HSE06 hybrid DFT gives Cs₄Mg₂Pb₂As₃P in #42 a cell volume V of 1666 Å³ and a number of formula units Z of 4. DFT (PBE) predicts that cubic ReO3 in Pm-3m has a cell volume V (4 atoms) of 54.11 Å³. r2SCAN meta-GGA gives tetragonal NaTaO₃ in #127 a cell volume V (Z = 2) of 118.8 Å³ and a volume per atom of 11.88 Å³. r²SCANh gives NaSrTaS4 in I-4 a cell volume V (Z = 2) of 373.5 Å³. HSE06 hybrid DFT gives Ga₃AlN₃As in #156 a cell volume V of 109.2 Å³ and a number of formula units Z of 1. WC predicts that Ga3AlSb4 in P-43m has a cell volume V of 229.7 Å³ and a number of formula units Z of 1. r2SCAN meta-GGA gives Sc₂InN₂ in #59 a cell volume V (Z = 16) of 1150 Å³. DFT-LDA predicts that Nd₂CuO₄ in #139 has a cell volume V of 172.4 Å³ and a number of formula units Z of 2.